DFT results

We ran r2SCAN meta-GGA on tetragonal Y2Pt2Sn (space group P4/mbm) and found that its G is 39.3 GPa, its elastic modulus is 105 GPa, its ν is 0.34, its mass density is 10.4 g/cm^3, its modulus of hydrostatic compression is 110 GPa and its A_U is 0.32. We ran r2SCAN meta-GGA on La2AlRhO6 (space group Fm-3m) and found that its G is 96.3 GPa, its elastic modulus is 250 GPa, its ν is 0.30, its mass density is 7.25 g/cm^3, its modulus of hydrostatic compression is 209 GPa and its A_U is 0.55. We ran r2SCAN meta-GGA on orthorhombic Bi24V2O41 (space group P222) and found that its G is 28.3 GPa, its elastic modulus is 72.7 GPa, its ν is 0.29, its mass density is 8.81 g/cm^3, its modulus of hydrostatic compression is 56.2 GPa and its A_U is 0.56. We ran r2SCAN meta-GGA on monoclinic SiP2O7 (space group P21/c) and found that its G is 77.6 GPa, its elastic modulus is 169 GPa, its ν is 0.09, its mass density is 3.08 g/cm^3, its modulus of hydrostatic compression is 68.5 GPa and its A_U is 0.61. In experiments on SiP2O7 (AIII, monoclinic, P21/c), the density is 3.046 g/cm³ (single crystal, X-ray density, X-ray diffraction). We ran r2SCAN meta-GGA on monoclinic Bi2Te2O7 (space group C2/m) and found that its G is 20.6 GPa, its elastic modulus is 51.6 GPa, its ν is 0.25, its mass density is 7.04 g/cm^3, its modulus of hydrostatic compression is 27.0 GPa and its A_U is 3.7. We ran r2SCAN meta-GGA on tetragonal LiEuPS4 (space group I41/acd) and found that its G is 15.6 GPa, its elastic modulus is 39.6 GPa, its ν is 0.27, its mass density is 3.23 g/cm^3, its modulus of hydrostatic compression is 28.7 GPa and its A_U is 0.00. When BaSeF6 (space group R-3m) is calculated with r²SCAN+rVV10, the G is 26 GPa and the elastic modulus is 69 GPa. We ran r2SCAN meta-GGA on tetragonal CrRu5Al4 (space group P4/mmm) and found that its G is 125 GPa, its elastic modulus is 316 GPa, its ν is 0.27, its mass density is 8.37 g/cm^3, its modulus of hydrostatic compression is 225 GPa and its A_U is 0.13.